DFT results

* Mo₄SiGe (space group I422, no. 97): HISS conventional cell volume 173.8 Å³, number of formula units Z 2, volume per atom 14.48 Å³
* Fe₅Ge (space group C2/m, no. 12): GGA-PBEsol conventional cell volume 133.5 Å³, number of atoms in the cell 12
* NdBi₂O₄I (space group P4/mmm, no. 123): SevenNet-0 (machine-learned potential) conventional cell volume (8 atoms) 158.1 Å³
* Li₄GaBr₅ (space group I4/m, no. 87): r2SCAN0 conventional cell volume (Z = 2) 459.4 Å³
* potassium dihydrogen vanadate (KVO₂(OH)₂) (space group P2₁, no. 4): r²SCAN conventional cell volume 217.1 Å³, number of atoms in the cell 16, volume per atom 13.57 Å³
* Na2PbI4 (space group Cmmm): r²SCAN conventional cell volume 545.1 Å³, number of atoms in the cell 14, volume per atom 38.93 Å³
* barium monosilicide (BaSi) (space group Pnma, no. 62): GGA-PBEsol conventional cell volume (Z = 4) 238.3 Å³
* Ca₇Ce₈Re₈AgH₄₈ (space group F4̄3m, no. 216): r²SCAN conventional cell volume 3131 Å³, number of formula units Z 4, volume per atom 10.87 Å³